DFT results

B1 YbTe was studied in SCAN, where its TO phonon at Γ equals 118 cm⁻¹. Experimentally, it has a zone-centre TO phonon of 98 cm⁻¹ (IR).